{"formula": "ScOCl", "sg": "Pmmn", "xc": "r2SCAN+rVV10", "Sc-projected mean phonon frequency [1/cm]": 280, "O-projected mean phonon frequency [1/cm]": 448, "Cl-projected mean phonon frequency [1/cm]": 175}
{"formula": "Cl₂Eu₂O₃Si", "sg": "I4/m, no. 87", "xc": "r2SCAN meta-GGA", "rms atomic displacement of europium per Cartesian direction at 298 K [Å]": 0.103, "rms atomic displacement of silicon per Cartesian direction at 298 K [Å]": 0.077, "rms atomic displacement of oxygen per Cartesian direction at 298 K [Å]": 0.099, "rms atomic displacement of chlorine per Cartesian direction at 298 K [Å]": 0.150}
{"formula": "B2 AlIr", "sg": "Pm-3m, no. 221", "case": "under biaxial strain of +2.25% in the (110) plane", "xc": "HSE06 hybrid DFT", "lowest q = 0 optical phonon frequency ν_opt (minus sign if imaginary) [1/cm]": 241.1}
{"formula": "spinel MgSc2Se4", "sg": "Fd-3m", "xc": "r2SCAN meta-GGA", "modulus of rigidity [GPa]": 24, "E [GPa]": 63}